First-principles data

We ran r2SCAN+U shifted to the HSE06 gap on V₄OF₁₁ (#1) and found that its refractive index at 589 nm (at 43° from b) is 1.67, its refractive index at 589 nm (at 13° from c) is 1.71 and its refractive index at 589 nm (at 44° from a) is 2.02. We ran r2SCAN+rVV10 shifted to the HSE06 gap on Au₂GeS₃ (#36) and found that its refractive index at 589 nm (along a) is 2.80, its refractive index at 589 nm (along b) is 2.92 and its refractive index at 589 nm (along c) is 3.02. We ran r2SCAN+rVV10 shifted to the HSE06 gap on Ga₂PoSe₂ (#109) and found that its refractive index at 589 nm (across c) is 3.12 and its refractive index at 589 nm (along c) is 3.04. When RbLi6(BO3)2F (Pnma) is calculated with r2SCAN shifted to the HSE06 gap, the refractive index at 589 nm (along a) is 1.56, the refractive index at 589 nm (along b) is 1.51 and the refractive index at 589 nm (along c) is 1.54. We ran r2SCAN+U shifted to the HSE06 gap on FeSc(AsO₄)₂ (#119) and found that its refractive index at 589 nm (across c) is 2.00 and its refractive index at 589 nm (along c) is 2.14. When Ga2Se5 (C2/m) is calculated with r2SCAN+rVV10 shifted to the HSE06 gap, the refractive index at 589 nm (at 56° from a) is 2.76, the refractive index at 589 nm (at 20° from c) is 3.72 and the refractive index at 589 nm (along b) is 4.34. We ran r2SCAN shifted to the HSE06 gap on KNaRe₂O₈ (#12) and found that its refractive index at 589 nm (nearly perpendicular to the ab plane) is 1.84, its refractive index at 589 nm (along b) is 1.85 and its refractive index at 589 nm (at 9° from a) is 1.88. When C10H12AgF3N2O2 (P-1) is calculated with r2SCAN+rVV10 shifted to the HSE06 gap, the refractive index at 589 nm (nearly perpendicular to the ac plane) is 1.66, the refractive index at 589 nm (at 7° from c) is 1.74 and the refractive index at 589 nm (at 22° from a) is 1.76. We ran r2SCAN+rVV10 shifted to the HSE06 gap on Cs₃DyY₂Se₆ (#12) and found that its refractive index at 589 nm (perpendicular to the ab plane) is 2.35, its refractive index at 589 nm (along a) is 2.44 and its refractive index at 589 nm (along b) is 2.44. When Li₅(PO₄)F₂ (#38) is calculated with r2SCAN shifted to the HSE06 gap, the refractive index at 589 nm (along a) is 1.52, the refractive index at 589 nm (along b) is 1.53 and the refractive index at 589 nm (along c) is 1.52. We ran r2SCAN+U shifted to the HSE06 gap on MnAl₂WO₈ (#65) and found that its refractive index at 589 nm (along a) is 2.51, its refractive index at 589 nm (along b) is 2.23 and its refractive index at 589 nm (along c) is 2.49. We ran r2SCAN+U shifted to the HSE06 gap on Ca₂FeIrO₆ (#14) and found that its refractive index at 589 nm (at 21° from c) is 1.45, its refractive index at 589 nm (at 19° from a) is 1.58 and its refractive index at 589 nm (at 15° from b) is 2.26. When Li₃Tl₃VCl₈ (#166) is calculated with r2SCAN+U+rVV10 shifted to the HSE06 gap, the refractive index at 589 nm (across c) is 1.98 and the refractive index at 589 nm (along c) is 2.06. We ran r2SCAN+rVV10 shifted to the HSE06 gap on ScPSe₂S₂ (#2) and found that its refractive index at 589 nm (at 26° from c) is 2.54, its refractive index at 589 nm (at 19° from b) is 2.69 and its refractive index at 589 nm (nearly perpendicular to the bc plane) is 2.91. When C₅H₇N₃ (#19) is calculated with r2SCAN+rVV10 shifted to the HSE06 gap, the refractive index at 589 nm (along a) is 1.89, the refractive index at 589 nm (along b) is 1.67 and the refractive index at 589 nm (along c) is 2.14. When RbNa₂Sn₂Br₇ (#44) is calculated with r2SCAN+rVV10 shifted to the HSE06 gap, the refractive index at 589 nm (along a) is 2.64, the refractive index at 589 nm (along b) is 2.36 and the refractive index at 589 nm (along c) is 2.53.